First-principles data

monoclinic Ba2Ca3Sr4 in C2/m was studied in r²SCAN, where its unit cell volume equals 961.0 Å³ and its number of formula units Z equals 2.
orthorhombic Ge13La4Sr3 in Cmcm was studied in PBEsol, where its volume of the unit cell (80 atoms) equals 1928 Å³ and its volume per atom equals 24.10 Å³.
triclinic Ba4Bi2Co4O13 in P1 was studied in r²SCAN+U, where its conventional cell volume equals 343.2 Å³ and its number of formula units Z equals 1.
monoclinic LiPSe2Te2Zn in C2 was studied in rev-vdW-DF2, where its unit cell volume (Z = 2) equals 393.3 Å³.
Within PBEsol, rhombohedral AgGe2InLi4 in R-3m is found to have a cell volume (hexagonal axes, Z = 3) of 373.8 Å³ and a volume per atom of 15.58 Å³.
CaScAu2Ga2 in P-3m1 was studied in r²SCAN, where its conventional cell volume equals 120.7 Å³, its number of formula units Z equals 1 and its volume per atom equals 20.12 Å³.
cubic Rh7Ti in Fm-3m was studied in MS-B86bl, where its cell volume V (Z = 4) equals 441.4 Å³.
Within OFR2, cubic AlPtSn in F-43m is found to have a unit-cell volume (12 atoms) of 232.3 Å³.
Within PBE, tetragonal Ir7V in P4/mmm is found to have a cell volume V of 114.5 Å³ and a number of formula units Z of 1.
Within MACE-MPA-0 (machine-learned potential), hexagonal Co3Ge2Zn in P6/mmm is found to have a unit cell volume of 84.53 Å³, a number of atoms in the cell of 6 and a volume per atom of 14.09 Å³.
rhombohedral Ge4NiRu in R-3m was studied in PET-MAD-S 1.6 (machine-learned potential), where its cell volume V (hexagonal axes, 18 atoms) equals 288.0 Å³.
Within MACE-MPA-0 (machine-learned potential), ZrHfO4 in R-3m is found to have a volume of the conventional unit cell (hexagonal axes) of 200.9 Å³ and a number of atoms in the cell of 18.
Within r²SCAN+U, triclinic MoO5S in P-1 is found to have a unit-cell volume of 175.8 Å³, a number of atoms in the cell of 14 and a volume per atom of 12.56 Å³.
cubic Lu3MgN in Pm-3m was studied in r²SCAN, where its unit cell volume equals 105.5 Å³ and its number of formula units Z equals 1.
trigonal Al3As2In3P4 in P3m1 was studied in HSE06, where its conventional cell volume (Z = 1) equals 284.6 Å³.
Within r²SCAN, orthorhombic MoTe4W in Pmma is found to have a volume of the conventional unit cell of 324.5 Å³, a number of atoms in the cell of 12 and a volume per atom of 27.04 Å³.
Within EAM (force field), rhombohedral Al2CuNi in R3m (remark: doubtful: it relaxed to a cell whose proportions differ from the given one's by over 8%) is found to have a cell volume (hexagonal axes, Z = 3) of 169.3 Å³.
monoclinic Mg4O8SnZr in P2/m was studied in MACE-MPA-0+D3(BJ) (machine-learned potential), where its unit cell volume equals 160.9 Å³ and its number of atoms in the cell equals 14.
orthorhombic Sc2Zr in Cmcm was studied in r²SCAN, where its volume of the unit cell equals 290.0 Å³ and its number of formula units Z equals 4.
Within r²SCAN, monoclinic HfPtZn in P21/m is found to have a volume of the unit cell (6 atoms) of 101.8 Å³ and a volume per atom of 16.97 Å³.
Within r²SCAN+D3, brucite Mg(OH)2 in P-3m1 is found to have a unit cell volume (Z = 1) of 39.05 Å³ and a volume per atom of 7.810 Å³.
Within PET-MAD-S 1.6 (machine-learned potential), galena (PbS) in Fm-3m is found to have a conventional cell volume (Z = 4) of 214.1 Å³.
orthorhombic HfO8Zr3 in Pmm2 was studied in SevenNet-l3i5 (machine-learned potential), where its unit cell volume equals 139.6 Å³ and its number of formula units Z equals 1.
monoclinic LaSe6Sn3 in P21/m was studied in r²SCAN+rVV10, where its unit cell volume equals 539.4 Å³ and its number of atoms in the cell equals 20.